formula & space group & functional & result \\
\hline
NbPd15Sn4 & P4/mmm & DFT (r2SCAN) & minimum Nb–Pd interatomic distance 2.75 Å; Pd–Pd nearest-neighbor distance 2.75 Å; minimum Pd–Sn interatomic distance 2.78 Å \\
Sb3AsTe6 & P21/m & r2SCAN+rVV10 & minimum As–Te interatomic distance 2.63 Å; minimum Sb–Te interatomic distance 2.83 Å \\
FeGa2SnO6 & P1 & r2SCAN+U & minimum Ga–O interatomic distance 1.91 Å; minimum Fe–O interatomic distance 2.02 Å; minimum Sn–O interatomic distance 2.03 Å \\
Pd5S2 & C2/c & DFT (r2SCAN) & minimum Pd–S interatomic distance 2.33 Å \\
Rb4AuI2Br & P2/m, monoclinic & r2SCAN+rVV10 & minimum Rb–Br interatomic distance 3.45 Å; minimum Rb–Au interatomic distance 3.47 Å; minimum Rb–I interatomic distance 3.61 Å \\
SrGa2Sb2O7 & R32, rhombohedral & DFT (r2SCAN) & minimum Ga–O interatomic distance 1.80 Å; minimum Sb–O interatomic distance 1.97 Å; minimum Sr–O interatomic distance 2.58 Å \\
Na5Li3Ti2S8 & C2/c, monoclinic & DFT (r2SCAN) & minimum Ti–S interatomic distance 2.24 Å; minimum Li–S interatomic distance 2.40 Å; minimum Na–S interatomic distance 2.77 Å \\
Pt8Cu2Sn & C2/m, monoclinic & DFT (r2SCAN) & minimum Pt–Cu interatomic distance 2.65 Å; minimum Pt–Sn interatomic distance 2.75 Å \\
Ba2LuBiO6 & R-3, rhombohedral & DFT (r2SCAN) & minimum Bi–O interatomic distance 2.10 Å; minimum Lu–O interatomic distance 2.18 Å; minimum Ba–O interatomic distance 2.81 Å \\
C4H14Cl2N2O6Zn & C2/c, monoclinic & r2SCAN+rVV10 & minimum H–O interatomic distance 0.98 Å; minimum N–H interatomic distance 1.03 Å; minimum H–C interatomic distance 1.09 Å; minimum C–O interatomic distance 1.25 Å; minimum Zn–O interatomic distance 1.97 Å; minimum Zn–Cl interatomic distance 2.23 Å \\
Sc4Rh2PtAu & R-3m, rhombohedral & DFT (r2SCAN) & minimum Sc–Rh interatomic distance 2.78 Å; minimum Sc–Pt interatomic distance 2.79 Å; minimum Sc–Au interatomic distance 2.85 Å \\
CaCo4B & P6/mmm, hexagonal & DFT (r2SCAN) & minimum Co–B interatomic distance 2.05 Å; Co–Co nearest-neighbor distance 2.42 Å; minimum Ca–Co interatomic distance 2.92 Å \\